PBEsol with spin–orbit coupling gives Hf6CoBi2 in P-62m a r.m.s. band velocity at the Fermi level of 0.37 ×10⁶ m/s, an electron–phonon coupling-weighted log-average phonon energy ħω_log of 10 meV, a coupling-weighted RMS phonon energy of 14 meV, an EPC constant λ × second moment of the phonon energy ⟨ω²⟩ of 83 meV², an energy below which phonons contribute 50% of the EPC constant λ of 9.2 meV and a phonon cutoff energy of 27 meV.